DFT results

AuInSn in P3m1
functional: DFT-r2SCAN
volume of the unit cell: 72.38 Å³
number of atoms in the cell: 3

In3BP4 in P-43m
functional: DFT-PBEsol
unit cell volume: 169.4 Å³
number of formula units Z: 1

strontium bismuth oxide SrBi2O6 in P-31m
functional: DFT-PBEsol
volume of the conventional unit cell: 144.0 Å³
number of formula units Z: 1

lanthanum mercury germanide LaHgGe in C2/m
functional: DFT-r2SCAN
unit cell volume: 311.5 Å³
number of formula units Z: 4